Simulation summary

Q: What does r2SCAN with HSE06 band edges give for a film of MoSi2 on Si(110), with Ir segregation (remark: this method failed its lab check)?
A: The Schottky barrier to the conduction band is 0.73 eV and the Schottky barrier to the valence band is 0.39 eV.

Q: What does r2SCAN with HSE06 band edges give for a film of TaSi2 on Si(110), with N segregation (remark: this method failed its lab check)?
A: The Schottky barrier to the conduction band is 0.44 eV and the Schottky barrier to the valence band is 0.68 eV.

Q: What does r2SCAN+rVV10 with HSE06 band edges give for cubic LaSb(100)/wurtzite-kesterite Ag2ZnSiS4(010) (remark: this method failed a lab check: a barrier's change between two metals on one substrate)?
A: The Schottky barrier to the conduction band is 0.88 eV and the Schottky barrier to the valence band is 2.10 eV.

Q: What does r2SCAN with HSE06 band edges give for ErSb on AlGaAs2(110) (remark: this method failed a lab check: a barrier's change between two contacts on one III–V crystal; this method failed a lab check: a barrier's change between two nitrides or other such compounds on Si or Ge; 4f levels left out)?
A: The Schottky barrier to the conduction band is 0.97 eV and the Schottky barrier to the valence band is 0.77 eV.

Task: estimate the r2SCAN with HSE06 band edges result for a film of ErPt3 on Si(001) (remark: this method failed its lab check; 4f levels left out).
Answer: Schottky barrier to the conduction band 0.57 eV and Schottky barrier to the valence band 0.55 eV

Task: estimate the r2SCAN with hybrid band edges result for a-SiZrO4/4H-SiC (remark: a learned potential made the glass; this method failed a lab check: barrier for electrons).
Answer: conduction band offset (barrier for electrons) 1.267 eV

Task: estimate the r2SCAN+rVV10 with HSE06 band edges result for tetragonal WB(001)/rhombohedral InGaZnO4(11-20) (remark: this method failed a lab check: a barrier's change between two metals on one substrate).
Answer: Schottky barrier to the conduction band 0.423 eV and Schottky barrier to the valence band 2.56 eV

Task: estimate the r2SCAN+rVV10 with HSE06 band edges result for monoclinic Ni3Sn4(001)/orthorhombic FeSi2(110) (remark: this method failed a lab check: a barrier's change between two metals on one substrate).
Answer: Schottky barrier to the conduction band 1.05 eV and Schottky barrier to the valence band 0.574 eV

Task: estimate the r2SCAN with HSE06 band edges result for a film of Ta2C on Cd2SeTe(001) (remark: this method failed its lab check).
Answer: Schottky barrier to the conduction band -0.03 eV and Schottky barrier to the valence band 1.13 eV

Task: estimate the r2SCAN with HSE06 band edges result for a film of MoNi4 on O-terminated diamond(001) (remark: this method failed its lab check).
Answer: Schottky barrier to the conduction band 3.55 eV and Schottky barrier to the valence band 1.75 eV

Q: What does DFT (r2SCAN) give for the interface between Au(001) and InP(001) (remark: an idealized interface; this method failed its lab check on Si and Ge)?
A: The electron Schottky barrier height is 0.35 eV and the barrier height for hole injection from the contact is 0.68 eV.

Task: estimate the r2SCAN+rVV10 with HSE06 band edges result for face-centered cubic Au(100)/tetragonal AgGaS2(101) (remark: this method failed a lab check: a barrier's change between two metals on one substrate).
Answer: Schottky barrier to the conduction band 0.915 eV and Schottky barrier to the valence band 1.36 eV